DFT results

LaTh₃Al₈ in Cmcm, No. 63; r2SCAN; formation energy -0.5 eV atom⁻¹
Ca₂N₂Cl in C2/c, No. 15; PBEsol; softest optical mode frequency at q = 0 (negative if unstable) 112.3 1/cm